crystal & symmetry & method & result \\
\hline
Nb4Ru & C2/m & DFT-r2SCAN & maximum ρλ over the transport axes 10.5 ×10⁻¹⁶ Ω m² \\
BaMgPtGa₂ & Imm2, No. 44 & DFT-r2SCAN & maximum ρλ over the transport axes 21.1 ×10⁻¹⁶ Ω m² \\
Sr₃Pd₂Cu₄ & C2/m, No. 12 & DFT-r2SCAN & maximum ρλ over the transport axes 28.9 ×10⁻¹⁶ Ω m² \\
Mg2IrSn2 & C2/m & DFT-r2SCAN & maximum ρλ over the transport axes 29.5 ×10⁻¹⁶ Ω m² \\
rhombohedral Y2Fe17 & R-3m & DFT-r2SCAN & maximum ρλ over the transport axes 23.2 ×10⁻¹⁶ Ω m²; charge-current spin polarization P_j 78 % \\
Y₄CCl₆ & Pbam, No. 55 & r2SCAN+rVV10 & maximum ρλ over the transport axes 243 ×10⁻¹⁶ Ω m² \\
Ba₂CaLaS₄ & P2/m, No. 10 & r2SCAN+rVV10 & maximum ρλ over the transport axes 36.2 ×10⁻¹⁶ Ω m² \\
Hf₃Ru₂Cu & P4/mmm, No. 123 & DFT-r2SCAN & maximum ρλ over the transport axes 19.8 ×10⁻¹⁶ Ω m² \\